Calculated properties

1. hexagonal Pd2SnY [P63/mmc]: DFT (r2SCAN) average Bader volume of Y 15.1 Å^3, average Bader volume of Pd 21.6 Å^3, average Bader volume of Sn 22.3 Å^3
2. ZnFeI4 [I-4]: r²SCAN+U+rVV10 average Bader volume of Zn 15.6 Å^3, average Bader volume of Fe 15.9 Å^3, average Bader volume of I 47.3 Å^3
3. hexagonal NiPdSi [P-62m]: DFT (r2SCAN) average Bader volume of Ni 11.2 Å^3, average Bader volume of Pd 15.4 Å^3, average Bader volume of Si 10.7 Å^3
4. monoclinic Br5Ca4P [C2/m]: r²SCAN+rVV10 average Bader volume of Ca 13.9 Å^3, average Bader volume of P 38.1 Å^3, average Bader volume of Br 40.5 Å^3
5. monoclinic Br2Ca3Cl6Mn [C2/m]: r²SCAN+U+rVV10 average Bader volume of Ca 13.3 Å^3, average Bader volume of Mn 11.7 Å^3, average Bader volume of Br 39.6 Å^3, average Bader volume of Cl 32.7 Å^3
6. Ba6BiI5 [C2/m]: r²SCAN+rVV10 average Bader volume of Ba 31.7 Å^3, average Bader volume of Bi 60.6 Å^3, average Bader volume of I 51.7 Å^3
7. tetragonal InPt2Y2 [P4/mbm]: DFT (r2SCAN) average Bader volume of Y 14.8 Å^3, average Bader volume of Pt 27.2 Å^3, average Bader volume of In 26.0 Å^3
8. trigonal F6In2Si [P-3m1]: DFT (r2SCAN) average Bader volume of In 26.4 Å^3, average Bader volume of Si 2.3 Å^3, average Bader volume of F 14.0 Å^3